crystal & space group & method & electric field gradient V_zz at H [×10²¹ V/m²] & (V_xx − V_yy)/V_zz at the H site & H NQCC (absolute value) [MHz] & maximum hydrogen nuclear quadrupole resonance (NQR) frequency [MHz] \\
\hline
K3NaAg2H6 & P-3m1 & r²SCAN & 0.66 & 0.21 & 0.046 & 0.037 \\